Within r2SCAN, LaZnSn (space group No. 194) is found to have a volume of the unit cell of 315.5 Å³ and a number of atoms in the cell of 12. Na<sub>2</sub>SnWO<sub>6</sub> (space group No. 148) was studied in PBEsol, where its cell volume V (hexagonal axes) equals 353.3 Å³ and its number of formula units Z equals 3. Within PET-MAD-S 1.6 (machine-learned potential), Be<sub>2</sub>ZnSSe<sub>2</sub> (space group No. 36) is found to have a cell volume (24 atoms) of 429.1 Å³. Within PBEsol, Ag<sub>2</sub>AlF<sub>5</sub> (space group No. 123) is found to have a unit cell volume (Z = 1) of 110.1 Å³. In<sub>3</sub>AlO<sub>6</sub> (space group No. 148) was studied in r2SCAN+D3(BJ), where its volume of the unit cell (hexagonal axes) equals 703.8 Å³, its number of formula units Z equals 6 and its volume per atom equals 11.73 Å³. Within PBEsol, Au2AlAsS4 (space group P1) is found to have a unit cell volume (8 atoms) of 184.8 Å³. Within r2SCAN, Cr<sub>3</sub>AlC<sub>2</sub> (space group No. 194) is found to have a conventional cell volume of 130.6 Å³ and a number of formula units Z of 2. SrBiSe<sub>2</sub> (space group No. 123) was studied in r2SCAN+rVV10, where its cell volume equals 117.7 Å³ and its number of atoms in the cell equals 4. SrMnF<sub>6</sub> (space group No. 166) was studied in PBEsol, where its cell volume V (hexagonal axes) equals 295.4 Å³ and its number of formula units Z equals 3. Co6Ni3Cu (space group Amm2) was studied in SevenNet-0 (machine-learned potential), where its cell volume V equals 219.1 Å³ and its number of formula units Z equals 2. Within PBE, Au<sub>4</sub>Pb<sub>2</sub>P<sub>3</sub>Sb (space group No. 8) is found to have a conventional cell volume (20 atoms) of 481.6 Å³. Ca2LaRuO6 (space group P-1) was studied in r2SCAN (remark: not the ground state), where its volume of the unit cell equals 138.8 Å³ and its number of atoms in the cell equals 10. Within r2SCAN+rVV10, SnW3Se8 (space group P-3m1) is found to have a volume of the unit cell of 270.8 Å³, a number of atoms in the cell of 12 and a volume per atom of 22.57 Å³. Zr8Ge7MoO32 (space group I-4) was studied in HSE06, where its unit cell volume equals 1006 Å³ and its number of atoms in the cell equals 96. Within r2SCAN, UCoGa<sub>5</sub> (space group No. 123) is found to have a volume of the conventional unit cell of 120.0 Å³ and a number of formula units Z of 1. ZrSbAs (space group No. 62) was studied in r2SCAN+rVV10, where its unit cell volume (Z = 4) equals 265.8 Å³ and its volume per atom equals 22.15 Å³. Hf<sub>4</sub>Pt<sub>3</sub>Ag (space group No. 6) was studied in HSE06, where its unit cell volume (8 atoms) equals 151.9 Å³. chalcopyrite ZnSiN<sub>2</sub> was studied in LDA, where its unit cell volume (Z = 4) equals 159.0 Å³ and its volume per atom equals 9.940 Å³. WSSe (space group No. 160) was studied in PBE+D3(BJ), where its conventional cell volume (hexagonal axes) equals 166.2 Å³ and its number of formula units Z equals 3. Within r2SCAN+U, CaCrP<sub>2</sub>O<sub>7</sub> (space group No. 2) is found to have a volume of the conventional unit cell of 262.0 Å³ and a number of formula units Z of 2. Within SevenNet-0 (machine-learned potential), Cd<sub>2</sub>Mg<sub>3</sub>ZnTe<sub>6</sub> (space group No. 1) is found to have a unit cell volume (Z = 1) of 410.0 Å³. Within r2SCAN+rVV10, Rb<sub>2</sub>PoCl<sub>6</sub> (space group No. 84) is found to have a volume of the unit cell (Z = 2) of 644.8 Å³. Within PBE, InGaTe<sub>2</sub> (space group No. 140) is found to have a unit cell volume of 494.7 Å³ and a number of formula units Z of 4. Within LDA, OsRh<sub>4</sub> (space group No. 12) is found to have a cell volume V of 133.9 Å³ and a number of formula units Z of 2. Within r2SCAN+U, GaCrO<sub>3</sub> (space group No. 148) is found to have a volume of the unit cell (hexagonal axes) of 291.3 Å³ and a number of atoms in the cell of 30. Within r2SCAN, SmRhIn (space group No. 189) is found to have a volume of the unit cell of 196.2 Å³, a number of formula units Z of 3 and a volume per atom of 21.80 Å³. Within r2SCAN+U, Cr<sub>6</sub>O<sub>11</sub> (space group No. 2) is found to have a unit cell volume (Z = 2) of 327.8 Å³ and a volume per atom of 9.640 Å³. Within r2SCAN+rVV10, In2SbTe3 (space group Immm) is found to have a unit cell volume (12 atoms) of 365.9 Å³. Within r2SCAN, CaLaMn<sub>4</sub>As<sub>4</sub> (space group No. 123) is found to have a cell volume (10 atoms) of 201.1 Å³. Within r2SCAN, Cs<sub>2</sub>Sb<sub>3</sub>O(PO<sub>4</sub>)<sub>3</sub> (space group No. 2) is found to have a cell volume of 736.3 Å³, a number of atoms in the cell of 42 and a volume per atom of 17.53 Å³. BaSrSb<sub>3</sub> (space group No. 52) was studied in r2SCAN+rVV10, where its conventional cell volume (20 atoms) equals 693.6 Å³ and its volume per atom equals 34.68 Å³. AcIr2Ge2 (space group I4/mmm) was studied in r2SCAN, where its unit cell volume equals 197.6 Å³ and its number of formula units Z equals 2.